Calculated properties

| crystal | symmetry | functional | result | observed |
|---|---|---|---|---|
| Sr2Pd7 | R-3m, #166 | r2SCAN | shear modulus 40.9 GPa; modulus of elasticity 109 GPa; Poisson's ratio σ 0.33; ρ_calc 8.89 g/cm³; bulk modulus 109 GPa | - |
| AuV2O6 | P-1, #2 | r2SCAN+U | shear modulus 20.3 GPa; modulus of elasticity 52.6 GPa; Poisson's ratio σ 0.30; ρ_calc 5.35 g/cm³; bulk modulus 23.1 GPa; universal anisotropy index A^U 14 | - |
| Cu2InS3 | Cc | r2SCAN | shear modulus 25 GPa; modulus of elasticity 67 GPa | - |
| ZrNi5B2 | C2/m, #12 | r2SCAN | shear modulus 71 GPa; modulus of elasticity 191 GPa | - |
| Sc2Rh4O9 | P-3c1, #165 | r2SCAN | shear modulus 83 GPa; modulus of elasticity 222 GPa | - |
| ZrTi2NiPd3As4 | Pm, #6 | r2SCAN | shear modulus 55.1 GPa; modulus of elasticity 146 GPa; Poisson's ratio σ 0.32; ρ_calc 7.84 g/cm³; bulk modulus 137 GPa; universal anisotropy index A^U 0.22 | - |
| Y3NiIn3Ge2 | P-62m | r2SCAN | shear modulus 46.1 GPa; modulus of elasticity 116 GPa; Poisson's ratio σ 0.26; ρ_calc 6.96 g/cm³; bulk modulus 81.3 GPa; universal anisotropy index A^U 0.45 | - |
| Pb4Zr3TiO12 | P1, #1 | r2SCAN | shear modulus 36.0 GPa; modulus of elasticity 94.7 GPa; Poisson's ratio σ 0.32; ρ_calc 7.92 g/cm³; bulk modulus 81.6 GPa; universal anisotropy index A^U 5.2 | - |
| MoP3O9 | Cc, #9 | r2SCAN+U | shear modulus 36 GPa; modulus of elasticity 88 GPa | - |
| CsAcF4 | P4/mmm, #123 | r2SCAN | shear modulus 23.4 GPa; modulus of elasticity 60.9 GPa; Poisson's ratio σ 0.30; ρ_calc 5.71 g/cm³; bulk modulus 50.4 GPa; universal anisotropy index A^U 0.39 | - |
| ScMnPd2 | Fm-3m, #225 | r2SCAN | shear modulus 30.9 GPa; modulus of elasticity 85.7 GPa; Poisson's ratio σ 0.39; ρ_calc 7.91 g/cm³; bulk modulus 128 GPa; universal anisotropy index A^U 4.1 | - |
| Zr4NS5 | C2/m, #12 | r2SCAN | shear modulus 57.9 GPa; modulus of elasticity 141 GPa; Poisson's ratio σ 0.22; ρ_calc 4.69 g/cm³; bulk modulus 81.1 GPa; universal anisotropy index A^U 0.40 | - |
| ScZr2Cu2 | P4/mbm | r2SCAN | shear modulus 31.8 GPa; modulus of elasticity 86.8 GPa; Poisson's ratio σ 0.37; ρ_calc 6.31 g/cm³; bulk modulus 109 GPa; universal anisotropy index A^U 0.67 | - |
| FeCoPt | I4mm, #107 | r2SCAN | shear modulus 78.9 GPa; modulus of elasticity 211 GPa; Poisson's ratio σ 0.33; ρ_calc 13.3 g/cm³; bulk modulus 212 GPa; universal anisotropy index A^U 2.2 | - |
| C12H15N3S2 | Cc | r2SCAN+rVV10 | shear modulus 5.8 GPa; modulus of elasticity 14.9 GPa; Poisson's ratio σ 0.29; ρ_calc 1.44 g/cm³; bulk modulus 11.5 GPa; universal anisotropy index A^U 2.9 | - |
| Sr4Au3Zn | Pmm2, #25 | r2SCAN | shear modulus 16.5 GPa; modulus of elasticity 43.2 GPa; Poisson's ratio σ 0.31; ρ_calc 7.00 g/cm³; bulk modulus 37.3 GPa; universal anisotropy index A^U 0.34 | - |
| Sc3AlO | Cmmm, #65 | r2SCAN | shear modulus 68.2 GPa; modulus of elasticity 167 GPa; Poisson's ratio σ 0.22; ρ_calc 3.48 g/cm³; bulk modulus 100 GPa; universal anisotropy index A^U 0.22 | - |
| Ag4Sn | P2_1/m, #11 | r2SCAN+rVV10 | shear modulus 30 GPa; modulus of elasticity 81 GPa | - |
| Ca8CuZn2 | C2/m, #12 | r2SCAN | shear modulus 11.5 GPa; modulus of elasticity 29.8 GPa; Poisson's ratio σ 0.29; ρ_calc 2.47 g/cm³; bulk modulus 23.9 GPa; universal anisotropy index A^U 0.57 | - |
| NiCrO2 | P2_1/m, #11 | r2SCAN+U | shear modulus 65 GPa; modulus of elasticity 173 GPa | - |
| Na3Fe2S4 | Pnma, #62 | r2SCAN | shear modulus 16.9 GPa; modulus of elasticity 41.9 GPa; Poisson's ratio σ 0.24; ρ_calc 2.75 g/cm³; bulk modulus 26.5 GPa; universal anisotropy index A^U 0.25 | density = 2.71 g/cm³ (X-ray density, X-ray diffraction) |
| Sc3VO | P4/mmm, #123 | r2SCAN | shear modulus 58 GPa; modulus of elasticity 146 GPa | - |
| ScZrFeRh | P4mm | r2SCAN | shear modulus 64.5 GPa; modulus of elasticity 167 GPa; Poisson's ratio σ 0.30; ρ_calc 7.45 g/cm³; bulk modulus 137 GPa; universal anisotropy index A^U 0.22 | - |
| YBiSe3 | P21/m | r2SCAN+rVV10 | shear modulus 17.8 GPa; modulus of elasticity 45.5 GPa; Poisson's ratio σ 0.28; ρ_calc 5.94 g/cm³; bulk modulus 32.5 GPa; universal anisotropy index A^U 0.91 | - |